Simulation summary

compound & symmetry & theory & magnetic moment [μB/atom] \\
\hline
tetragonal Zr$_{3}$TaFe$_{4}$ & P4/mmm & r²SCAN & 0.00 \\